Crystal	Symmetry	Method	Band centre from the valence band top (filled shells, Se 4p) [eV]
La2MgZnSe5	Cmc21	DFT-r2SCAN	-2.23